Within DFT (r2SCAN), trigonal InGa2Sb3As6 (P3m1, trigonal) is found to have a volume of the conventional unit cell (Z = 1) of 356.2 Å³ and a volume per atom of 29.68 Å³.

Within PBE+D3(BJ), 1T-SnSe2 (P-3m1, trigonal) is found to have a unit cell volume (3 atoms) of 76.79 Å³ and a volume per atom of 25.60 Å³.

Within r2SCAN+U, Co3O2(BO3) (Pbam) is found to have a volume of the conventional unit cell of 331.6 Å³ and a number of atoms in the cell of 36.

Within r2SCAN+rVV10, orthorhombic LiTl2GeCl5 (Cmc21, orthorhombic) is found to have a unit cell volume (36 atoms) of 942.8 Å³ and a volume per atom of 26.19 Å³.

trigonal Pb4Zn4Se7Te (P3m1, trigonal) was studied in BLYP, where its unit cell volume (16 atoms) equals 528.1 Å³.

Within DFT (r2SCAN), monoclinic HgZn5STe3Se2 (Pm, monoclinic) is found to have a unit cell volume (12 atoms) of 312.1 Å³.

Within DFT-PBEsol, orthorhombic KLaSi4 (Pmmm, orthorhombic) is found to have a cell volume of 146.8 Å³ and a number of atoms in the cell of 6.

Within DFT (r2SCAN), tetragonal LiCu2VO4 (I-42m, tetragonal) is found to have a unit cell volume (16 atoms) of 177.6 Å³ and a volume per atom of 11.10 Å³.